Zn2Rh4VGe (space group P4/mmm) was studied in r²SCAN, where its cell volume equals 107.6 Å³ and its number of formula units Z equals 1. BiGaS (space group C2/m) was studied in rev-vdW-DF2, where its cell volume equals 323.8 Å³ and its number of atoms in the cell equals 12. Within MACE-MPA-0 (machine-learned potential), HfSi2O6 (space group C222) is found to have a volume of the conventional unit cell of 307.6 Å³ and a number of formula units Z of 2. MnCs2Br2Cl4 (space group I4/mmm) was studied in r2SCAN+U+rVV10, where its unit cell volume equals 538.9 Å³ and its number of formula units Z equals 2. HF4N (space group Cmc21) was studied in r2SCAN+D3, where its conventional cell volume equals 295.7 Å³ and its number of formula units Z equals 4. Within PBEsol, Ga2Ti2Hf (space group P4/mbm) is found to have a volume of the conventional unit cell (10 atoms) of 166.9 Å³. MoWZrS6 (space group Cm) was studied in r2SCAN+D3(BJ), where its unit-cell volume equals 345.7 Å³ and its number of formula units Z equals 2. Within PET-OMAD-S (machine-learned potential), SnCd5S2Te4 (space group Cm) is found to have a volume of the unit cell (Z = 2) of 603.0 Å³. TiHfSrBaO6 (space group Pmmm) was studied in SevenNet-l3i5 (machine-learned potential), where its unit-cell volume (10 atoms) equals 136.1 Å³. LiInO (space group P4/mmm) was studied in MACE-MPA-0 (machine-learned potential), where its cell volume equals 40.77 Å³ and its number of formula units Z equals 1. Within r²SCAN, Rb2ScF5 (space group C2/m) is found to have a unit cell volume of 553.9 Å³ and a number of atoms in the cell of 32. Within PBEsol, Sn2CuAg5 (space group Pm) is found to have a unit cell volume (Z = 1) of 139.9 Å³ and a volume per atom of 17.49 Å³. Within PET-OMAD-S (machine-learned potential), Ru2GaAl (space group P4/mmm) is found to have a volume of the conventional unit cell of 52.98 Å³ and a number of formula units Z of 1. Ga2SrBaSe5 (space group C2/c) was studied in r²SCAN, where its unit cell volume equals 2065 Å³ and its number of formula units Z equals 8. Within HSE06, AgPS (space group Pnma) is found to have a conventional cell volume (Z = 4) of 251.1 Å³. MnAl2Sb2Te (space group P3m1) was studied in r2SCAN+rVV10, where its unit cell volume equals 356.8 Å³ and its number of formula units Z equals 2.